Calculated properties

Zn4OS3 in P-43m by r²SCAN+rVV10 → net magnetic moment 0.00 μB/formula unit
ScGeSe3 in R-3 by r²SCAN+rVV10 → net magnetic moment 0.00 μB/formula unit
Ag2CrO2(PO4) in C2/m by DFT-r2SCAN → net magnetic moment 0.00 μB/formula unit
SrCuBr4 in I4/mcm by HSEsol (remark: another spin order may be lower) → net magnetic moment 1.00 μB/formula unit